Computed values

crystal & space group & theory & result \\
\hline
body-centered cubic K & - & PET-OMAD-S (machine-learned potential) & volume of the conventional unit cell (2 atoms) 141.0 Å³; volume per atom 70.52 Å³ \\
LaBi2 & Pnma & GGA-PBEsol & unit cell volume 370.0 Å³; number of formula units Z 4 \\
InGa$_{3}$Sb$_{3}$As & Pmm2 & MACE-MPA-0 (machine-learned potential) & volume of the unit cell 237.6 Å³; number of atoms in the cell 8 \\
Ta$_{2}$WOs$_{5}$B$_{2}$ & P4/mbm & GGA-PBE & volume of the unit cell 271.6 Å³; number of formula units Z 2 \\
KMnGa2As & P4/nmm & r²SCAN & cell volume V 214.9 Å³; number of formula units Z 2 \\
V$_{2}$CoNi & I4/mmm & OFR2 & unit cell volume (Z = 2) 91.04 Å³; volume per atom 11.38 Å³ \\
W$_{7}$Ni & Im$\bar{3}$m & r²SCAN & unit cell volume (Z = 2) 246.6 Å³ \\
rocksalt MgS & Fm$\bar{3}$m & GGA-PBEsol & conventional cell volume 139.0 Å³; number of formula units Z 4 \\